DFT results

[r2SCAN meta-GGA] LiLaOTe (P4/nmm): La 5d orbital occupancy per atom = 1.3, band center ε_5d − E_VBM of occupied La states = -3.14 eV, La 4f orbital occupancy per atom = 0.2, band center ε_4f − E_VBM of occupied La states = -2.36 eV, O 2p orbital occupancy per atom = 4.7, band center ε_2p − E_VBM of occupied O states = -3.06 eV
[r²SCAN+rVV10] SrCaTeSe (R3m): Te 5s orbital occupancy per atom = 1.8, band center ε_5s − E_VBM of occupied Te states = -9.84 eV, Te 5p orbital occupancy per atom = 5.4, band center ε_5p − E_VBM of occupied Te states = -1.38 eV, Se 4p orbital occupancy per atom = 5.4, band center ε_4p − E_VBM of occupied Se states = -1.92 eV